ordered Hf0.5Zr0.5SnSe4 (P-1, No. 2) by HSE06+D3(BJ) → volume per atom 24.8 Å^3/atom
Mg4Ag3Sn (R-3m, No. 166) by r²SCAN → volume per atom 19.3 Å^3/atom